Calculated properties

Within r²SCAN, Ni5CuGa6 [Cmmm] is found to have a Ni 3d partial density of states at the Fermi level per eV per Ni atom of 0.43, a Cu 3d partial density of states at the Fermi level per eV per Cu atom of 0.078, a Ga 4s partial density of states at the Fermi level per eV per Ga atom of 0.048 and a Ga 4p partial density of states at the Fermi level per eV per Ga atom of 0.22. BaSr2MgO [P4/mmm] was studied in r²SCAN+rVV10, where its N(E_F) equals 0.58 per eV per atom. K2PuBr6 [C2/m] was studied in r²SCAN+U, where its volume per atom equals 36.0 A^3/atom. Electrons in B2 ScRh [Pm-3m] was studied in r²SCAN + SOC (remark: The undoped crystal's own electrons and holes change the coefficient by 10 μV/K or more up to 10²¹ per cm³ at 300 K, up to 10²¹ at 600 K and up to 10²¹ at 900 K, and the second set's often at heavier doping and lower temperature too. Those values hang on the overlap, and on giving electrons and holes the same relaxation time), where its Seebeck coefficient S at T = 600 K and doping concentration 1e+18 cm⁻³ equals -5 μV K⁻¹, its Seebeck coefficient S at T = 600 K and doping concentration 1e+19 cm⁻³ equals -5 μV K⁻¹, its Seebeck coefficient S at T = 600 K and doping concentration 1e+20 cm⁻³ equals -6 μV K⁻¹ and its Seebeck coefficient S at T = 600 K and doping concentration 1e+21 cm⁻³ equals -10 μV K⁻¹. Within r²SCAN, Ca4Au5Ge2 [P2/m] is found to have a N(E_F) of 0.40 per eV per atom. Within r²SCAN, InRuSbO6 [P42nm] is found to have an incompressibility of 216 GPa. LaY4Si2O12 [C2/m] was studied in SevenNet-0 (machine-learned potential) (remark: doubtful: the cell and its end members may not have kept one structure), where its energy relative to the composition-weighted average of Y5Si2O12 and La5Si2O12 in their C2/m forms equals -5.112 meV/atom. Within r²SCAN, CsMgPO4 (cesium magnesium phosphate) [Pnma] is found to have a hole eff. mass (c direction) of 2.1 m0, a b-axis hole effective mass of 2.1 m0 and a m_h* (∥ a) of 25 m0. ZnInTiF6 [C2/c] was studied in r²SCAN+U, where its onset of opposite-spin states below the top of the valence band equals 1.45 eV and its width of the fully spin-polarized energy window above the CBM equals 0.60 eV. Within r²SCAN+U+rVV10, Cs3TiBr6 [C2/c] is found to have a saturation magnetic polarisation J_s of 0.029 T. Within r²SCAN, Gd on the vanadium site in tetragonal ZnV2O4 (substitution level 1/8) (remark: not the ground state) is found to have a near-Fermi-level density of states (DOS, window half-width ≈ 0.4 eV) of 0.252 states/eV per atom, a spin polarization P close to the Fermi level of 99.81 %, a cell spin magnetic moment of 21 μ_B and a maximum local spin moment of 6.900 μ_B. Sc6Ge2SbTe3 [C2/m] was studied in r²SCAN, where its Sc 3d partial density of states at the Fermi level per eV per Sc atom equals 0.40, its Ge 4s partial density of states at the Fermi level per eV per Ge atom equals 0.001, its Ge 4p partial density of states at the Fermi level per eV per Ge atom equals 0.049, its Sb 5s partial density of states at the Fermi level per eV per Sb atom equals 0.002, its Sb 5p partial density of states at the Fermi level per eV per Sb atom equals 0.055 and its Te 5s partial density of states at the Fermi level per eV per Te atom equals 0.001. Within r²SCAN, MgZrWO6 [P42nm] is found to have a VB1–VB2 splitting of 0.25 eV. Within r²SCAN+rVV10 and r²SCAN, CuScTe2 [R3m] is found to have a maximum e_33 over all directions of 0.43 C/m², a longitudinal d_max of 9.9 pC/N, a largest shear piezoelectric strain coefficient of 18.5 pC/N, a magnitude of d_h of 2.3 pC/N, a largest longitudinal open-circuit electric field per unit uniaxial stress of 51.1 mV m/N and a maximum thickness-mode electromechanical coupling coefficient k_t² of 1.1 %. Within r²SCAN+rVV10, Rb2NiCrSe4 [Fddd] is found to have an average Bader volume of Rb of 28.2 Å³, an average Bader volume of Ni of 13.8 Å³, an average Bader volume of Cr of 11.4 Å³ and an average Bader volume of Se of 36.6 Å³. Cs2SrCu2I6 [C2/m] was studied in r²SCAN+rVV10, where its calculated minimum direct energy gap equals 2.46 eV and its calculated band gap with SOC equals 2.34 eV.